First-principles data

VMoC in P3m1, interstitial Be by DFT (r2SCAN) (remark: with one C atom pushed out of its site) -> excess volume of the cell with one added Be atom over the pristine cell 5.5 Å^3